First-principles data

tetragonal Pb2ZrTiO6(100) [perovskite (110)] on monoclinic SrBiO3(010); r2SCAN+rVV10; shortest distance across: 2.01 Å